Calculated properties

crystal; space group; method; result
PdZrHf4; #123; r2SCAN; "EFG V_zz (Zr) -2.19 ×10²¹ V/m²; EFG asymmetry parameter η at the Zr site 0.00; absolute value of the nuclear quadrupole coupling constant of zirconium 9.32 MHz; highest-frequency Zr NQR line 2.80 MHz; EFG V_zz (Pd) -5.25 ×10²¹ V/m²; EFG asymmetry parameter η at the Pd site 0.00"
MoYSr2O6; #14; r2SCAN+U; "EFG V_zz (Sr) -4.99 ×10²¹ V/m²; EFG asymmetry parameter η at the Sr site 0.39; absolute value of the nuclear quadrupole coupling constant of strontium 36.8 MHz; highest-frequency Sr NQR line 6.06 MHz; EFG V_zz (Y) 5.37 ×10²¹ V/m²; EFG asymmetry parameter η at the Y site 0.32"
KPSe2S; #71; r2SCAN+rVV10; "EFG V_zz (K) 0.71 ×10²¹ V/m²; EFG asymmetry parameter η at the K site 0.04; absolute value of the nuclear quadrupole coupling constant of potassium 1.04 MHz; highest-frequency K NQR line 0.520 MHz; EFG V_zz (P) -4.34 ×10²¹ V/m²; EFG asymmetry parameter η at the P site 0.52"
TlMgY; #189; r2SCAN; "EFG V_zz (Y) 5.61 ×10²¹ V/m²; EFG asymmetry parameter η at the Y site 0.84; EFG V_zz (Mg) -0.25 ×10²¹ V/m²; EFG asymmetry parameter η at the Mg site 0.94; absolute value of the nuclear quadrupole coupling constant of magnesium 1.20 MHz; highest-frequency Mg NQR line 0.320 MHz"